[r2SCAN] cubic Ti6Ni16Si7 (Fm-3m), P as a dilute alloying solute (remark: it replaces Si; with a chemical potential of -1.51 eV for the replaced atom): heat of solution from its element = -1.92 eV
[r2SCAN] tetragonal FeAl (iron monoaluminide) (P4/mmm), Sn as a dilute alloying solute (remark: it replaces Al; with a chemical potential of -0.29 eV for the replaced atom): heat of solution from its element = 1.15 eV
[r2SCAN] Hf (P6/mmm), dilute Sc solute (remark: it replaces Hf): heat of solution from its element = 0.06 eV, change of volume = 0.7 Å³ per solute atom
[r2SCAN] orthorhombic Ir2Si (Pnma), S as a dilute alloying solute (remark: it replaces Si; with a chemical potential of -1.7 eV for the replaced atom): heat of solution from its element = 1.56 eV
[r2SCAN] monoclinic CaPdSi (P21/c), dilute C(Si) (remark: with a chemical potential of -0.62 eV for the replaced atom): heat of solution from its element = 2.54 eV
[r2SCAN] Cu (copper), Mo as a dilute alloying solute (remark: it replaces Cu): heat of solution from its element = 2.08 eV, heat of solution at saturation = 2.08 eV, change of volume = 6.5 Å³ per solute atom, solute moment = 1.2 μB, strongest binding with a neighbouring vacancy = 0.02 eV
[r2SCAN] rhombohedral Ir3Se8 (R-3), dilute N(Se) (remark: with a chemical potential of -0.08 eV for the replaced atom): heat of solution from its element = 2.74 eV
[r2SCAN] rock-salt hafnium nitride, Si as a dilute alloying solute (remark: it replaces N; with a chemical potential of -3.23 eV for the replaced atom): heat of solution from its element = 2.62 eV
[r2SCAN] cubic NbO (niobium monoxide) (Pm-3m), dilute C(O) (remark: with a chemical potential of -4.44 eV for the replaced atom): heat of solution from its element = -0.28 eV
[r2SCAN] β1-Cu3Al (Fm-3m), dilute Ru solute (remark: it replaces Cu; with a chemical potential of -0.06 eV for the replaced atom): heat of solution from its element = -0.04 eV
[r2SCAN] tetragonal ThRh2Ge2 (I4/mmm), Ga as a dilute alloying solute (remark: it replaces Ge; with a chemical potential of -0.73 eV for the replaced atom): heat of solution from its element = -0.73 eV
[r2SCAN] BaNb7O9 (P4/mmm), dilute Sc solute (remark: it replaces Nb; with a chemical potential of -0.13 eV for the replaced atom): heat of solution from its element = -2.17 eV
[r2SCAN] orthorhombic Nb2B3 (Cmcm), Al as a dilute alloying solute (remark: it replaces Nb; with a chemical potential of -1.39 eV for the replaced atom): heat of solution from its element = 0.59 eV